Calculated properties

triclinic C28H34CdN6O10 in P-1, triclinic by r²SCAN+rVV10 -> C 2p PDOS per atom integrated over occupied states 2.7, centroid of the occupied C 2p PDOS (E_VBM = 0) -4.68 eV, O 2p PDOS per atom integrated over occupied states 4.9, centroid of the occupied O 2p PDOS (E_VBM = 0) -3.02 eV
monoclinic Fe-Rh-Al compound FeRh6Al in C2/m, monoclinic by r2SCAN meta-GGA -> Fe 3d PDOS per atom integrated over occupied states 6.4, occupied Fe 3d band center relative to the Fermi level -3.68 eV, Rh 4d PDOS per atom integrated over occupied states 8.3, occupied Rh 4d band center relative to the Fermi level -3.03 eV, Al 3p PDOS per atom integrated over occupied states 2.1, occupied Al 3p band center relative to the Fermi level -4.09 eV
monoclinic Co2V2O5(SeO3)2 in P21/m, monoclinic by r²SCAN+U -> O 2p PDOS per atom integrated over occupied states 4.8, centroid of the occupied O 2p PDOS (E_VBM = 0) -3.47 eV
Ni2Ge in P21/m by r2SCAN meta-GGA -> Ni 3d PDOS per atom integrated over occupied states 8.9, occupied Ni 3d band center relative to the Fermi level -2.11 eV, Ge 4s PDOS per atom integrated over occupied states 1.5, occupied Ge 4s band center relative to the Fermi level -9.69 eV, Ge 4p PDOS per atom integrated over occupied states 3.1, occupied Ge 4p band center relative to the Fermi level -4.45 eV